Computed values

Within DFT-r2SCAN, Pt3Cd2 (R32, No. 155) is found to have a cell volume V (hexagonal axes) of 298.5 Å³ and a number of formula units Z of 3.

Within DFT-PBEsol, Ba2P2O5 (P4/mmm) is found to have a cell volume V of 121.3 Å³ and a number of atoms in the cell of 9.

Within HSE06+D3, Bi3SbS6 (R3m, No. 160) is found to have a cell volume V (hexagonal axes) of 732.9 Å³ and a number of atoms in the cell of 30.

Within DFT-PBEsol, ZrPt2In (Fm-3m, No. 225) is found to have a cell volume V (Z = 4) of 283.8 Å³ and a volume per atom of 17.74 Å³.

Within DFT-r2SCAN, Zr3S4 (C2/m) is found to have a cell volume V (Z = 4) of 556.9 Å³.

Within r2SCAN+rVV10, AuOsBr6 (C2/m, No. 12) is found to have a cell volume V (Z = 2) of 455.8 Å³ and a volume per atom of 28.49 Å³.

NiRhAl2 (P4/mmm, No. 123) was studied in DFT-PBEsol, where its cell volume V (Z = 1) equals 49.93 Å³.

CdHgTe2 (R3m, No. 160) was studied in PBE+D3(BJ), where its cell volume V (hexagonal axes) equals 419.0 Å³ and its number of formula units Z equals 3.